rigid-ion Morse (force field) predicts that GeO2 in Fm-3m has a volume of the conventional unit cell (12 atoms) of 107.3 Å³.
GFN1-xTB (tight binding) gives WSeS in No. 187 a volume of the conventional unit cell of 214.8 Å³ and a number of atoms in the cell of 12.
r²SCAN gives Cd$_4$HgSe$_5$ in No. 119 a volume of the conventional unit cell of 581.4 Å³ and a number of formula units Z of 2.
PET-OMat-S (machine-learned potential) predicts that Ni$_3$Cu$_3$Sn$_2$ in No. 160 has a volume of the conventional unit cell (hexagonal axes) of 327.0 Å³ and a number of formula units Z of 3.
PET-OMat-S (machine-learned potential) predicts that C15 CaIr$_2$ in No. 227 has a volume of the conventional unit cell of 435.0 Å³ and a number of atoms in the cell of 24.
GGA-PBEsol predicts that stannite Cu2CdSiTe4 in I-42m has a volume of the conventional unit cell (Z = 2) of 437.7 Å³ and a volume per atom of 27.36 Å³.
r2SCAN+rVV10 predicts that Sc3CoAl3Ge2 in P-62m has a volume of the conventional unit cell (9 atoms) of 150.0 Å³.
r²SCAN predicts that InGa$_2$N$_2$As in No. 156 has a volume of the conventional unit cell (Z = 1) of 97.51 Å³.
r2SCAN+D3(BJ)-ATM gives chalcopyrite AgGaSe$_2$ a volume of the conventional unit cell (Z = 4) of 392.9 Å³.
GGA-PBEsol predicts that In$_4$NSb$_3$ in No. 156 has a volume of the conventional unit cell of 235.5 Å³ and a number of formula units Z of 1.
GGA-PBEsol gives beta-Si$_3$N$_4$ a volume of the conventional unit cell of 146.7 Å³ and a number of atoms in the cell of 14.
GGA-PBEsol predicts that Ba2ZrTiO6 in P4/mmm has a volume of the conventional unit cell of 135.6 Å³ and a number of formula units Z of 1.
r²SCAN predicts that Au$_8$CuGe$_2$ in No. 12 has a volume of the conventional unit cell of 385.0 Å³ and a number of atoms in the cell of 22.
GGA-PBEsol predicts that Ca$_2$LaNaSe$_4$ in No. 65 has a volume of the conventional unit cell (16 atoms) of 423.2 Å³.
r²SCAN predicts that Tl$_2$U$_2$O$_7$ in No. 74 has a volume of the conventional unit cell (44 atoms) of 774.8 Å³.
SevenNet-l3i5+D3(BJ) (machine-learned potential) predicts that Zn$_8$S$_6$SeTe in No. 8 has a volume of the conventional unit cell of 670.6 Å³ and a number of formula units Z of 2.
rSCAN predicts that YAgCuCd in No. 216 has a volume of the conventional unit cell of 311.5 Å³ and a number of formula units Z of 4.
HSE06 gives Ag2Al in Cmcm a volume of the conventional unit cell of 200.9 Å³ and a number of atoms in the cell of 12.
optB88-vdW gives Au$_3$GeBi$_2$ in No. 139 a volume of the conventional unit cell of 301.1 Å³ and a number of atoms in the cell of 12.
PET-OMat-S (machine-learned potential) gives Cr$_6$IrRh in No. 200 a volume of the conventional unit cell of 99.94 Å³, a number of formula units Z of 1 and a volume per atom of 12.49 Å³.
TM predicts that WMoIrRu in Pmmm has a volume of the conventional unit cell (4 atoms) of 58.79 Å³ and a volume per atom of 14.70 Å³.
PBE+U predicts that NaGaO$_2$ in No. 166 has a volume of the conventional unit cell (hexagonal axes, Z = 3) of 129.9 Å³ and a volume per atom of 10.82 Å³.
SevenNet-l3i5 (machine-learned potential) gives In in No. 166 (remark: doubtful: it relaxed to a cell whose proportions differ from the given one's by over 8%) a volume of the conventional unit cell (hexagonal axes, 3 atoms) of 82.97 Å³ and a volume per atom of 27.66 Å³.
rev-vdW-DF2 predicts that VMo2 in I4/mmm has a volume of the conventional unit cell of 88.25 Å³ and a number of atoms in the cell of 6.
PET-OMat-S (machine-learned potential) predicts that ZrVH$_4$ in No. 166 has a volume of the conventional unit cell (hexagonal axes, Z = 3) of 140.7 Å³.
GGA-PBE gives HfZrN2 in P-6m2 a volume of the conventional unit cell of 190.5 Å³ and a number of formula units Z of 4.
GAM gives Pb3GeSn2 in P3m1 a volume of the conventional unit cell of 249.4 Å³ and a number of formula units Z of 1.
r²SCAN predicts that Sc$_4$In$_2$GaN$_7$ in No. 107 has a volume of the conventional unit cell (28 atoms) of 324.8 Å³ and a volume per atom of 11.60 Å³.
rVV10 predicts that C$_3$NH$_5$Br in No. 2 has a volume of the conventional unit cell (Z = 2) of 213.7 Å³ and a volume per atom of 10.68 Å³.
r²SCAN gives stannite Cu2ZnSiTe4 in I-42m a volume of the conventional unit cell of 425.4 Å³ and a number of atoms in the cell of 16.
r²SCAN gives Pt4Bi3SbSe4 in Cm a volume of the conventional unit cell (Z = 2) of 564.8 Å³.
r²SCAN predicts that Sr3WO6 in P21/c has a volume of the conventional unit cell (20 atoms) of 295.0 Å³.